formula  space group  case  method  enthalpy of formation [eV/atom]
LuMoO4  P-1  without spin polarization  DFT (r2SCAN)  -2.83